Calculated properties

[DFT (PBEsol)] orthorhombic Ta2RuCo5 in Cmmm, #65, Nb_Ta center, 1 in 8: DOS within ~0.4 eV of EF = 1.097 states/eV per atom
[DFT (PBEsol)] tetragonal Ca2AuZn4Si3 in P-4m2, #115: DOS within ~0.4 eV of EF = 0.258 states/eV per atom